When Pd2AuAgSn (P3m1) is calculated with r²SCAN, the unit cell volume is 94.42 Å³ and the number of formula units Z is 1. When TlYO (P4/nmm) is calculated with r2SCAN+rVV10, the unit cell volume is 122.3 Å³ and the number of formula units Z is 2. When In2Ag4Cl5Br (P3m1) is calculated with SevenNet-0 (machine-learned potential), the unit cell volume is 386.3 Å³ and the number of atoms in the cell is 12. When KZn(SO4)Cl (P4/n) is calculated with r²SCAN, the unit cell volume is 269.1 Å³, the number of atoms in the cell is 16 and the volume per atom is 16.82 Å³. We ran HSE06 on KSiH3S (C2/m) and found that its unit cell volume is 512.2 Å³ and its number of formula units Z is 4. We ran MACE-MPA-0 (machine-learned potential) on MoNi3 (P6_3/mmc) and found that its unit cell volume (8 atoms) is 96.14 Å³. When PaOTeBr (R3m) is calculated with r2SCAN+rVV10, the unit cell volume (hexagonal axes) is 295.2 Å³ and the number of atoms in the cell is 12. When rutile-type ZrO2 is calculated with PBEsol, the unit cell volume (Z = 2) is 76.27 Å³. When Ca2MgPdCd (Imm2) is calculated with PBEsol, the unit cell volume (10 atoms) is 247.4 Å³. When Sr2OsIr3 (R-3m) is calculated with r²SCAN, the unit cell volume (hexagonal axes) is 342.7 Å³ and the number of atoms in the cell is 18. We ran PBE on Al5C3N (P6_3mc) and found that its unit cell volume (Z = 2) is 207.0 Å³. We ran MACE-MPA-0 (machine-learned potential) on GaAlO3 (R32) and found that its unit cell volume (hexagonal axes, 30 atoms) is 280.0 Å³. We ran r²SCAN on SrCu2SiTe4 (I222) and found that its unit cell volume is 475.0 Å³ and its number of atoms in the cell is 16. When AlSbO2 (C2/m) is calculated with TM, the unit cell volume is 101.6 Å³ and the number of atoms in the cell is 8. When LaAg8Te6 (R-3) is calculated with r2SCAN+rVV10, the unit cell volume (hexagonal axes, Z = 3) is 1179 Å³ and the volume per atom is 26.20 Å³. We ran r2SCAN+D4 on Ge2Sb2Se5 (P-3m1) and found that its unit cell volume is 225.2 Å³, its number of formula units Z is 1 and its volume per atom is 25.02 Å³.